Calculated properties

At the r2SCAN level, YScV2O8 (I-4m2) (remark: signs depend on the cell's orientation) shows an electro-optic tensor element r13 of 4.20 pm/V and an electro-optic tensor element r51 of 1.67 pm/V.
According to r2SCAN, Hf3TiO8 (I-42m) (remark: signs depend on the cell's orientation) has an electro-optic tensor element r41 of -1.16 pm/V and an electro-optic tensor element r63 of 0.60 pm/V.
According to r2SCAN, potassium strontium fluorocarbonate (KSr(CO3)F) (P-6m2) (remark: signs depend on the cell's orientation) has an electro-optic tensor element r22 of -4.89 pm/V.
According to r2SCAN and r2SCAN+rVV10, SiTe (Cmc21) (remark: signs depend on the cell's orientation) has an electro-optic tensor element r33 of 28.6 pm/V, an electro-optic tensor element r23 of 8.99 pm/V, an electro-optic tensor element r42 of 4.55 pm/V, an electro-optic tensor element r51 of 1.24 pm/V and an electro-optic tensor element r13 of 0.37 pm/V.
At the r2SCAN and r2SCAN+rVV10 level, Ag2GaAlSe4 (I-4) (remark: signs depend on the cell's orientation) shows an electro-optic tensor element r41 of -3.13 pm/V, an electro-optic tensor element r63 of -2.84 pm/V, an electro-optic tensor element r13 of 0.62 pm/V and an electro-optic tensor element r51 of 0.58 pm/V.
According to r2SCAN, potassium calcium fluorocarbonate (KCa(CO3)F) (P-6m2) (remark: signs depend on the cell's orientation) has an electro-optic tensor element r22 of -4.05 pm/V.
According to r2SCAN, ZnBe2S3 (Fdd2) (remark: signs depend on the cell's orientation) has an electro-optic tensor element r13 of 0.50 pm/V, an electro-optic tensor element r23 of -0.48 pm/V, an electro-optic tensor element r42 of -0.45 pm/V, an electro-optic tensor element r51 of 0.40 pm/V and an electro-optic tensor element r33 of -0.04 pm/V.
At the r2SCAN level, aluminium arsenide (AlAs) (remark: signs depend on the cell's orientation) shows an electro-optic tensor element r41 of -0.96 pm/V.
At the r2SCAN level, In3GaP4 (P-43m) (remark: signs depend on the cell's orientation) shows an electro-optic tensor element r41 of -2.13 pm/V.
At the r2SCAN and r2SCAN+rVV10 level, MgCdSe2 (P3m1) (remark: signs depend on the cell's orientation) shows an electro-optic tensor element r22 of 1.73 pm/V, an electro-optic tensor element r33 of 1.28 pm/V, an electro-optic tensor element r13 of -0.98 pm/V and an electro-optic tensor element r51 of -0.87 pm/V.
According to r2SCAN and r2SCAN+rVV10, Ag3VSe2S2 (Cmm2) (remark: signs depend on the cell's orientation) has an electro-optic tensor element r33 of 1.31 pm/V, an electro-optic tensor element r13 of 1.01 pm/V, an electro-optic tensor element r51 of 0.43 pm/V, an electro-optic tensor element r23 of 0.09 pm/V and an electro-optic tensor element r42 of -0.09 pm/V.
At the r2SCAN level, CdBeS2 (I-42d) (remark: signs depend on the cell's orientation) shows an electro-optic tensor element r63 of -2.11 pm/V and an electro-optic tensor element r41 of -1.44 pm/V.
According to r2SCAN, potassium octafluorotantalate(V) (K3TaF8) (P63mc) (remark: signs depend on the cell's orientation) has an electro-optic tensor element r33 of -0.18 pm/V, an electro-optic tensor element r51 of -0.08 pm/V and an electro-optic tensor element r13 of 0.04 pm/V.
According to r2SCAN, LiNbO3-type magnesium metastannate (remark: signs depend on the cell's orientation) has an electro-optic tensor element r13 of -2.32 pm/V, an electro-optic tensor element r22 of -0.53 pm/V, an electro-optic tensor element r33 of -0.13 pm/V and an electro-optic tensor element r51 of 0.01 pm/V.
At the r2SCAN level, indium orthotantalate (InTaO4) (Pnc2) (remark: signs depend on the cell's orientation) shows an electro-optic tensor element r33 of 6.90 pm/V, an electro-optic tensor element r42 of 4.58 pm/V, an electro-optic tensor element r13 of 2.81 pm/V, an electro-optic tensor element r23 of 2.53 pm/V and an electro-optic tensor element r51 of 1.93 pm/V.
According to r2SCAN, 8H-carborundum (remark: signs depend on the cell's orientation) has an electro-optic tensor element r13 of 0.28 pm/V and an electro-optic tensor element r51 of 0.27 pm/V.